{"formula": "C₅H₁₃N₃O₃", "sg": "P-1", "xc": "r²SCAN+rVV10", "volume of the conventional unit cell (48 atoms) [Å³]": 412.8, "volume per atom [Å³]": 8.600}
{"formula": "Ir3 O8 Ru1", "sg": "R-3", "xc": "PBE", "volume of the conventional unit cell (hexagonal axes) [Å³]": 355.8, "number of formula units Z": 3}
{"formula": "KI", "sg": "Fm-3m", "xc": "SCAN", "volume of the conventional unit cell (8 atoms) [Å³]": 351.7, "volume per atom [Å³]": 43.97}
{"formula": "P1 Te1", "sg": "I4/mmm", "xc": "r2SCAN", "volume of the conventional unit cell [Å³]": 203.4, "number of formula units Z": 4, "volume per atom [Å³]": 25.43}
{"formula": "Al2 Se3", "sg": "R-3c", "xc": "r2SCAN", "volume of the conventional unit cell (hexagonal axes) [Å³]": 616.2, "number of formula units Z": 6}
{"formula": "Te2SeO7", "sg": "Pmn21", "xc": "r2SCAN", "volume of the conventional unit cell [Å³]": 313.2, "number of atoms in the cell": 20}
{"formula": "ordered Hf₀.₂₅Zr₀.₅Ti₀.₂₅N", "sg": "Cmme", "xc": "PBEsol", "volume of the conventional unit cell [Å³]": 355.9, "number of atoms in the cell": 32}
{"formula": "Hf1 Mn1 Ni1 Si2 Ti1", "sg": "P31m", "xc": "r²SCAN+rVV10", "volume of the conventional unit cell [Å³]": 253.8, "number of formula units Z": 3}
{"formula": "Ce1 Cu1 La1 Mg4 Pt1", "sg": "Amm2", "xc": "LDA", "volume of the conventional unit cell [Å³]": 342.0, "number of formula units Z": 2}
{"formula": "C₁₆H₁₇BrO₄", "sg": "P2₁", "xc": "r²SCAN+rVV10", "volume of the conventional unit cell (Z = 2) [Å³]": 760.8, "volume per atom [Å³]": 10.01}
{"formula": "Fe1 Mn1", "sg": "Pm-3m", "xc": "LDA", "volume of the conventional unit cell [Å³]": 20.60, "number of atoms in the cell": 2}
{"formula": "Li2 O2 Ti1", "sg": "P2₁/m", "xc": "r2SCAN", "volume of the conventional unit cell [Å³]": 86.50, "number of formula units Z": 2}
{"formula": "B2 Ba1 Ni2", "sg": "I4/mmm", "xc": "PBEsol", "volume of the conventional unit cell [Å³]": 146.6, "number of atoms in the cell": 10}
{"formula": "Ba2 Gd1 Mo1 O6", "sg": "I4/m", "xc": "r2SCAN", "volume of the conventional unit cell [Å³]": 302.0, "number of atoms in the cell": 20}
{"formula": "InAl3P2Sb2", "sg": "Cmm2", "xc": "SG4", "volume of the conventional unit cell [Å³]": 408.2, "number of atoms in the cell": 16}
{"formula": "Heusler Ni₂NbAl", "xc": "PBE0", "volume of the conventional unit cell [Å³]": 209.3, "number of atoms in the cell": 16}
{"formula": "B6 Ca1 O18 Sn1 Sr6", "sg": "R-3", "xc": "HSE06", "volume of the conventional unit cell (hexagonal axes, Z = 3) [Å³]": 1220}
{"formula": "Mn2 Mo1 N1", "sg": "R3m", "xc": "PET-OMat-S (machine-learned potential)", "volume of the conventional unit cell (hexagonal axes) [Å³]": 128.5, "number of formula units Z": 3}
{"formula": "CsInCl3", "sg": "P63/mmc", "xc": "PBE", "volume of the conventional unit cell [Å³]": 343.6, "number of formula units Z": 2, "volume per atom [Å³]": 34.36}
{"formula": "O3 Sb1 Zr2", "sg": "P4/nmm", "xc": "r2SCAN", "volume of the conventional unit cell (12 atoms) [Å³]": 167.2}
{"formula": "Ga5Al2P2As5", "sg": "R3m", "xc": "LDA", "volume of the conventional unit cell (hexagonal axes, 42 atoms) [Å³]": 903.3, "volume per atom [Å³]": 21.51}
{"formula": "zinc-blende HgTe", "xc": "LDA", "volume of the conventional unit cell (8 atoms) [Å³]": 268.9}
{"formula": "N4 Sc3 Zr1", "sg": "Cmmm", "xc": "r2SCAN", "volume of the conventional unit cell (16 atoms) [Å³]": 184.5}
{"formula": "Cu3 La1 P2", "sg": "C2/m", "xc": "PBEsol", "volume of the conventional unit cell [Å³]": 376.8, "number of formula units Z": 4}